DFT results

## Ta6MoFe5 (Cmmm)
r²SCAN results
field gradient Vzz (Mo): -3.07 ×10²¹ V/m²
field gradient's asymmetry (Mo): 0.49
quadrupole coupling size (Mo): 1.63 MHz
highest NQR line (Mo): 0.469 MHz

## MgGeO3 (P21/m), holes
HSE06 with spin–orbit coupling results
highest power factor over relaxation time (300 K): 23 ×10¹⁰ W/(m K² s)
highest power factor over relaxation time (600 K): 33 ×10¹⁰ W/(m K² s)
highest power factor over relaxation time (900 K): 35 ×10¹⁰ W/(m K² s)

## C15H17NO2 (P-1)
r²SCAN+rVV10 results
electrons per atom (filled shells, N 2p): 3.1
band centre from the valence band top (filled shells, N 2p): -6.43 eV

## Sc2MnGa5 intermetallic (I4/mmm)
r²SCAN results
resistivity times mean free path along worst axis: 19.0 ×10⁻¹⁶ Ω m²

## SrAg5 (10-10) [P6/mmm] on top of CuCrO2 (1-102) [R-3m]
r²SCAN+rVV10 results
shortest distance across: 2.31 Å
interface dipole: -0.96 eV

## CrNi5 (P-62m)
LDA results
net moment: 0.00 μB/atom

## Pd3Bi2S2 (C2/m)
r²SCAN with spin–orbit coupling results
remark: The undoped crystal's own electrons and holes change the coefficient by 10 μV/K or more up to 10²¹ per cm³ at 300 K, up to 10²¹ at 600 K and up to 10²¹ at 900 K, and the second set's often at heavier doping and lower temperature too. Those values, of which some even have their sign reversed, hang on the overlap, and on giving electrons and holes the same relaxation time. r2SCAN can close a real gap. HSE06 gives these bands no gap
undoped carriers of each sign (300 K): 1.5e+21 per cm³
undoped carriers of each sign (600 K): 1.6e+21 per cm³
undoped carriers of each sign (900 K): 1.7e+21 per cm³

## MnNiCo6B4 (Amm2)
MACE-MPA-0 (machine-learned potential) results
energy of formation: -0.27 eV/atom

## Mn(OH)Cl (Pnma)
r²SCAN+U+rVV10 results
net moment: 0.00 μB/atom

## tantalum telluride Ta3Te2 (I4/mmm)
r²SCAN+rVV10 results
remark: metallic, and in good metals electrons carry most of the heat
bulk over shear modulus: 2.12
longitudinal sound speed: 3.08 km/s
transverse sound speed: 1.66 km/s
mean sound speed: 1.85 km/s
Debye temperature: 195 K
minimum lattice thermal conductivity: 0.45 W/(m K)

## ramsdellite MnO2 (Pnma), at 600 K
r²SCAN+U results
lattice thermal conductivity (a): 18 W/(m K)
lattice thermal conductivity (b): 46 W/(m K)
lattice thermal conductivity (c): 16 W/(m K)

## ScNi2Si3 (I4/mmm)
r²SCAN results
net moment: 0.06 μB/atom

## D022 TaAl3
r²SCAN results
states at the Fermi level per eV per atom of its element (Ta 5d): 0.51
states at the Fermi level per eV per atom of its element (Al 3p): 0.026

## IrPt2Sn4 intermetallic (R-3m)
r²SCAN results
absorption of a small sphere in water (400 to 700 nm): 14 μm²/μm³
absorption of a small sphere in water (700 to 1350 nm): 6.2 μm²/μm³

## lutetium zirconium carbide Lu2Zr11C12 (R-3m)
r²SCAN results
density: 7.16 g/cm³
energy above competing phases: 0 meV/atom
cohesive energy: 7.45 eV/atom
states at Fermi level: 0.19 per eV per atom

## cobalt beryllium boride Co2BeB (P-6m2)
r²SCAN results
shear modulus: 108 GPa
Young's modulus: 274 GPa